DFT results

1. Sn$_{2}$ZnNa$_{2}$S$_{6}$ (space group Fdd2): PBE+D3 unit cell volume 2183 Å³, number of formula units Z 8
2. zinc-blende cadmium(II) selenide (space group F$\bar{4}$3m): RPBE unit cell volume 244.6 Å³, number of atoms in the cell 8, volume per atom 30.57 Å³